Calculated properties

r2SCAN meta-GGA predicts that CaGaN (P4/nmm) has a nearest neighbours (Ga–N) of 1.84 Å and a nearest neighbours (Ca–N) of 2.41 Å. r2SCAN+rVV10 gives Ba2AuSe (Cmcm) a nearest neighbours (Au–Au) of 3.05 Å and a nearest neighbours (Ba–Se) of 3.23 Å. r2SCAN meta-GGA predicts that La4Ce3NdN8 (R-3m) has a nearest neighbours (Ce–N) of 2.53 Å, a nearest neighbours (Nd–N) of 2.57 Å and a nearest neighbours (La–N) of 2.61 Å. r2SCAN meta-GGA gives TiIr7 (Fm-3m) a nearest neighbours (Ir–Ir) of 2.72 Å and a nearest neighbours (Ti–Ir) of 2.72 Å. r2SCAN+rVV10 gives HgGeSe (Pmn2_1) a nearest neighbours (Ge–Se) of 2.55 Å and a nearest neighbours (Hg–Ge) of 3.24 Å. r2SCAN meta-GGA predicts that La13Ga2 (P-1) has a nearest neighbours (La–Ga) of 3.10 Å and a nearest neighbours (La–La) of 3.39 Å. r2SCAN meta-GGA gives Sc2Pt3Si5 (Ibam) a nearest neighbours (Pt–Si) of 2.31 Å and a nearest neighbours (Sc–Si) of 2.90 Å. r2SCAN meta-GGA predicts that Ti3P-type La3Ge has a nearest neighbours (La–Ge) of 3.20 Å. r2SCAN+rVV10 gives Ca4Mg[B4O6(OH)6](CO3)2 (C2/m) a nearest neighbours (H–O) of 0.96 Å, a nearest neighbours (C–O) of 1.28 Å, a nearest neighbours (B–O) of 1.40 Å, a nearest neighbours (Mg–O) of 2.00 Å and a nearest neighbours (Ca–O) of 2.37 Å. r2SCAN meta-GGA predicts that YRuP (P-62m) has a nearest neighbours (Ru–P) of 2.47 Å and a nearest neighbours (Y–P) of 2.79 Å. r2SCAN+U gives Ba2NiO4 (I4/mmm) a nearest neighbours (Ni–O) of 1.92 Å and a nearest neighbours (Ba–O) of 2.71 Å. r2SCAN meta-GGA gives TiIr6Ga5 (Immm) a nearest neighbours (Ir–Ga) of 2.61 Å and a nearest neighbours (Ti–Ir) of 2.66 Å. r2SCAN meta-GGA predicts that K-phase YSiO2N (C2/c) has a nearest neighbours (Si–O) of 1.64 Å, a nearest neighbours (Si–N) of 1.69 Å and a nearest neighbours (Y–O) of 2.23 Å. r2SCAN+U gives CaMnGeO4 (Pnma) a nearest neighbours (Ge–O) of 1.74 Å, a nearest neighbours (Mn–O) of 2.20 Å and a nearest neighbours (Ca–O) of 2.31 Å. r2SCAN meta-GGA predicts that TaMo7 (Pmmm) has a nearest neighbours (Mo–Mo) of 2.71 Å and a nearest neighbours (Ta–Mo) of 2.74 Å. r2SCAN meta-GGA gives La3Y2Ag3 (Immm) a nearest neighbours (Y–Ag) of 3.05 Å and a nearest neighbours (La–Ag) of 3.28 Å.